We ran r²SCAN + spin-orbit coupling on AgGaP₂S₆ (Pbca) and found that its spin splitting of the valence band is 0.00 meV, its valence-band spin-splitting strength α_v is 0.00 eV Å, its conduction-band spin splitting is 0.00 meV and its SOC-induced spin-splitting parameter α (conduction band) is 0.00 eV Å.
We ran HSE06 on the (111) surface of K2(H6TeO6)(SeO4) (C2/c) (ending in KH2 over K, from the bulk band edges) and found that its surface electron affinity is 1.87 eV.
As measured, VSbO4 (P42/mnm) has a density of 5980 kg/m³, or 5.98 g/cm³. We ran r2SCAN on VSbO₄ (vanadium antimonate) (I4₁/a) and found that its mass density is 5.46 g/cm3 and its E_coh per atom is 5.07 eV/atom.
We ran r²SCAN+U on aluminum tungsten oxide (AlWO₄) (P2₁/c) and found that its maximum phonon wavenumber is 887 cm⁻¹, its ⟨ω_ph⟩ is 427 cm⁻¹, its Debye temperature from the mean phonon frequency is 818 K, its largest phonon DOS gap is 44 cm⁻¹, its ZPE is 79.3 meV atom⁻¹ and its specific isochoric heat capacity c_v at T = 298 K is 0.381 J g⁻¹ K⁻¹.
We ran r²SCAN+rVV10 on barium yttrium copper telluride (BaYCuTe₃) (P2₁/m) and found that its convex hull distance ΔE_hull is 27 meV atom⁻¹, its E_coh per atom is 4.49 eV/atom, its mass density is 5.76 g/cm3 and its formation energy with SOC is -1.446 eV/atom.
We ran PET-OMat-S+D3(BJ) (machine-learned potential) on Ga3AlAs3Sb (R3m) (remark: without LO-TO splitting) and found that its highest-frequency Γ mode without LO–TO splitting is 342 cm⁻¹.
We ran r²SCAN + spin-orbit coupling on Ga₂Te₅ (digallium pentatelluride) (Cc) (remark: The undoped crystal's own electrons and holes change the coefficient by 10 μV/K or more up to 10¹⁹ per cm³ at 900 K, and the second set's often at heavier doping and lower temperature too. Those values hang on the gap, and on giving electrons and holes the same relaxation time. r2SCAN usually makes a gap too narrow. HSE06 gives these bands a gap of 1.11 eV) and found that its S (undoped, τ ∝ 1/DOS, 600 K) is -229 μV/K and its S (undoped, τ ∝ 1/DOS, 900 K) is -244 μV/K.
When calcium carbide (CaC₆) (P6₃/mmc) is calculated with HSE06, the density of electronic states g(E) within roughly 0.4 eV on either side of the Fermi level is 0.181 states/eV per atom.